Computed values

Task: estimate the HSE06 result for ordered CaCuSb0.25As0.75 (space group I4mm, #107).
Answer: average volume per atom 20.6 Å^3/atom

Q: What does r2SCAN+rVV10 with HSE06 band edges give for the Sn_In defect in AgIn2SbTe2 (space group Cmc21, #36) (under the most favorable growth conditions for the defect)?
A: The formation energy (charge +1, Fermi level at VBM) is 0.49 eV, the formation energy (charge 0, Fermi level at VBM) is 0.75 eV and the formation energy (charge -1, Fermi level at VBM) is 1.06 eV.